First-principles data

Task: estimate the rev-vdW-DF2 result for ZrMoS4 [P-6m2].
Answer: conventional cell volume 119.8 Å³ and number of formula units Z 1

Q: What does r²SCAN give for Na7Cr4O8 [P-3m1]?
A: The conventional cell volume (Z = 1) is 240.9 Å³ and the volume per atom is 12.68 Å³.

Task: estimate the HSE result for MgCdSeS [Pmm2].
Answer: conventional cell volume 163.3 Å³, number of formula units Z 2 and volume per atom 20.41 Å³

Task: estimate the SG4 result for ScCuTe2 [R-3m].
Answer: conventional cell volume (hexagonal axes, Z = 3) 275.5 Å³

Task: estimate the r²SCAN result for Ti3TaNb2W3Al3 [Imm2].
Answer: conventional cell volume 393.4 Å³ and number of atoms in the cell 24

Task: estimate the GGA-PBEsol result for Hf3Ta2Ir3 [P6_3/mcm].
Answer: conventional cell volume (Z = 2) 284.6 Å³ and volume per atom 17.79 Å³

Q: What does r²SCAN give for Al2CS [Pm]?
A: The conventional cell volume is 182.8 Å³, the number of atoms in the cell is 12 and the volume per atom is 15.23 Å³.

Q: What does SevenNet-l3i5 (machine-learned potential) give for Pb4HgSnS6 [P-3m1]?
A: The conventional cell volume (12 atoms) is 310.1 Å³.

Q: What does r²SCAN give for Rb2NaMnH6 [Fm-3m]?
A: The conventional cell volume (40 atoms) is 593.6 Å³.

Task: estimate the GAM result for Li2TlAsO4 [I-42m].
Answer: conventional cell volume 229.2 Å³ and number of atoms in the cell 16

Task: estimate the GGA-PBEsol result for AgOF [C2/m].
Answer: conventional cell volume (Z = 4) 171.0 Å³

Q: What does r²SCAN give for hcp Ru?
A: The conventional cell volume (2 atoms) is 26.98 Å³.